According to r2SCAN meta-GGA, Cd2Zn2TeS3 in Cm has a mean Cd-site bond distance (CN = 4) of 2.608 Å.